Simulation summary

Q: What does r2SCAN+rVV10 shifted to the HSE06 gap give for LaCuTeSe (space group P21/c)?
A: The long-wavelength limit of the optical refractive index n_∞ is 3.25, the ε_∞ is 10.6, the n at 589 nm is 3.92, the long-wavelength birefringence is 0.199, the birefringence at 589 nm is 0.455 and the direct optical absorption onset E_onset at 1 μm⁻¹ is 1.08 eV.

Task: estimate the r2SCAN+U+rVV10 shifted to the HSE06 gap result for Br6RbTiTl2 (space group P-1).
Answer: long-wavelength limit of the optical refractive index n_∞ 1.95, ε_∞ 3.79, n at 589 nm 2.02, long-wavelength birefringence 0.024, birefringence at 589 nm 0.033 and direct optical absorption onset E_onset at 1 μm⁻¹ 3.52 eV

Task: estimate the r2SCAN+U shifted to the HSE06 gap result for Cs2F2O5U2 (space group C2/m).
Answer: long-wavelength limit of the optical refractive index n_∞ 1.79, ε_∞ 3.20, n at 589 nm 1.82, long-wavelength birefringence 0.067, birefringence at 589 nm 0.074 and Abbe value 32

Task: estimate the r2SCAN+rVV10 shifted to the HSE06 gap result for Tl3Bi2Cl9 (space group P321).
Answer: long-wavelength limit of the optical refractive index n_∞ 2.06, ε_∞ 4.23, n at 589 nm 2.14, long-wavelength birefringence 0.006, birefringence at 589 nm 0.008 and Abbe value 17

Task: estimate the r2SCAN shifted to the HSE06 gap result for Sr2CuIrO6 (space group I4/m).
Answer: long-wavelength limit of the optical refractive index n_∞ 2.80, ε_∞ 7.87, n at 589 nm 4.51, long-wavelength birefringence 0.468, birefringence at 589 nm 2.212 and direct optical absorption onset E_onset at 1 μm⁻¹ 1.89 eV

Q: What does r2SCAN shifted to the HSE06 gap give for Ga2GeN4Zn (space group I-42m)?
A: The long-wavelength limit of the optical refractive index n_∞ is 2.25, the ε_∞ is 5.04, the n at 589 nm is 2.32, the long-wavelength birefringence is 0.002, the birefringence at 589 nm is 0.005 and the Abbe value is 19.

Task: estimate the r2SCAN shifted to the HSE06 gap result for Ag2GeS4Sr (space group I222).
Answer: long-wavelength limit of the optical refractive index n_∞ 2.43, ε_∞ 5.93, n at 589 nm 2.59, long-wavelength birefringence 0.170, birefringence at 589 nm 0.225 and direct optical absorption onset E_onset at 1 μm⁻¹ 2.79 eV

Q: What does r2SCAN shifted to the HSE06 gap give for Cu2K2NpS4 (space group C2/m)?
A: The long-wavelength limit of the optical refractive index n_∞ is 2.44, the ε_∞ is 5.96, the n at 589 nm is 2.97, the long-wavelength birefringence is 0.431, the birefringence at 589 nm is 1.110 and the direct optical absorption onset E_onset at 1 μm⁻¹ is 1.70 eV.

Q: What does r2SCAN+rVV10 shifted to the HSE06 gap give for C12H13N3O4S (space group P-1)?
A: The long-wavelength limit of the optical refractive index n_∞ is 1.81, the ε_∞ is 3.29, the n at 589 nm is 1.93, the long-wavelength birefringence is 0.187, the birefringence at 589 nm is 0.324 and the direct optical absorption onset E_onset at 1 μm⁻¹ is 2.16 eV.

Task: estimate the r2SCAN shifted to the HSE06 gap result for HfO6Pb2 (space group P4_2/mnm).
Answer: long-wavelength limit of the optical refractive index n_∞ 2.23, ε_∞ 4.99, n at 589 nm 2.36, long-wavelength birefringence 0.100, birefringence at 589 nm 0.078 and direct optical absorption onset E_onset at 1 μm⁻¹ 2.73 eV

Task: estimate the r2SCAN+rVV10 shifted to the HSE06 gap result for Fr2KTaTe4 (space group I-42m).
Answer: long-wavelength limit of the optical refractive index n_∞ 2.29, ε_∞ 5.24, n at 589 nm 2.72, long-wavelength birefringence 0.017, birefringence at 589 nm 0.166 and direct optical absorption onset E_onset at 1 μm⁻¹ 2.13 eV

Q: What does r2SCAN shifted to the HSE06 gap give for AgF7Ir (space group Pnma)?
A: The long-wavelength limit of the optical refractive index n_∞ is 2.25, the ε_∞ is 5.05, the long-wavelength birefringence is 0.661, the birefringence at 589 nm is 4.914 and the direct optical absorption onset E_onset at 1 μm⁻¹ is 1.57 eV.